Computed values

| crystal | symmetry | functional | result |
|---|---|---|---|
| BaTiPt | #129 | DFT-r2SCAN | unscreened plasma energy of free electrons 3.21 eV; least unscreened plasma energy over polarisations 2.51 eV; lowest plasmon 10.07 eV; sunlight absorbed by an opaque piece 52 %; daylight through a 10 nm film 30 %; width of hyperbolic range 0.00 eV |
| Ta<sub>4</sub>NbMn | #123 | DFT-r2SCAN | unscreened plasma energy of free electrons 6.33 eV; least unscreened plasma energy over polarisations 3.98 eV; lowest plasmon 21.74 eV; plasmonic quality −ε1/ε2 at 633 nm 0.06; sunlight absorbed by an opaque piece 36 %; daylight through a 10 nm film 19 % |